Ca6HfO8 (space group Fm-3m), Co on Hf's site by r2SCAN with HSE06 band edges (remark: further charges may be stable) → PL FWHM (300 K, electron capture, initial charge 0) 0.58 eV
Li2TaNbO6 (space group R3), O vacancy, site 9b at 0.05 0.34 0.78 by HSE (remark: further charges may be stable) → emission linewidth at 300 K for hole capture by the +1 charge state 0.65 eV
CaTiTeO6 (space group P312, no. 149), oxygen vacancy by r2SCAN with HSE06 band edges (remark: further charges may be stable) → PL FWHM (300 K, electron capture, initial charge +1) 0.70 eV
RuMo2Se4 (space group P-1), Mo vacancy, site 2i at 0.26 0.46 0.59 by r2SCAN with HSE06 band edges (remark: further charges may be stable) → emission linewidth at 300 K for hole capture by the -2 charge state 0.16 eV
CaAl2O4 (space group P21/m, no. 11), native oxygen interstitial by r2SCAN with HSE06 band edges (remark: further charges may be stable) → emission linewidth at 300 K for hole capture by the -2 charge state 0.75 eV
Ga4SnS7 (space group Pc, no. 7), nitrogen substitutional on sulfur, 2a position with (x, y, z) = (0.22, 0.24, 0.93) by r2SCAN with HSE06 band edges (remark: further charges may be stable) → PL FWHM (300 K, electron capture, initial charge 0) 0.45 eV
CaAl2SiO6 (space group Cc), Ca vacancy by r2SCAN with HSE06 band edges → PL FWHM (300 K, electron capture, initial charge -1) 0.80 eV
Hg2BeTe3 (space group Cmc21, no. 36), native tellurium interstitial by r2SCAN+rVV10 with HSE06 band edges → PL FWHM (300 K, electron capture, initial charge +1) 0.31 eV
BiSb3O9 (space group P21/m, no. 11), tin substitutional on bismuth by r2SCAN with HSE06 band edges → emission linewidth at 300 K for hole capture by the -1 charge state 0.55 eV
Ba2Hf3O8 (space group C2/m), N on O's site, site 4i at 0.09 0 0.4 by r2SCAN with HSE06 band edges → PL FWHM (300 K, electron capture, initial charge 0) 0.68 eV
CdPtGeO5 (space group C2/c, no. 15), holmium substitutional on cadmium by r2SCAN with HSE06 band edges (remark: further charges may be stable) → emission linewidth at 300 K for hole capture by the 0 charge state 0.56 eV
Fe3Al2Si3 (space group P-1, no. 2), indium substitutional on silicon, Wyck. 2i, x/a = 0.46, y/b = 0.59, z/c = 0.65 by r2SCAN with HSE06 band edges (remark: further charges may be stable) → emission linewidth at 300 K for hole capture by the -2 charge state 0.20 eV
Ca2PdO4 (space group Pbam, no. 55), calcium vacancy by r2SCAN with HSE06 band edges → PL FWHM (300 K, electron capture, initial charge -1) 0.44 eV
SbPS4 (space group P-1), S vacancy, site 2i at 0.2 0.87 0.75 by r2SCAN+rVV10 with HSE06 band edges (remark: further charges may be stable) → PL FWHM (300 K, electron capture, initial charge +2) 0.51 eV
K2ZrGe2O7 (space group C2/c, no. 15), aluminum substitutional on zirconium by r2SCAN with HSE06 band edges → PL FWHM (300 K, electron capture, initial charge 0) 0.75 eV
MgCN2 (space group R-3m, no. 166), aluminum substitutional on magnesium by r2SCAN with HSE06 band edges → emission linewidth at 300 K for hole capture by the 0 charge state 1.14 eV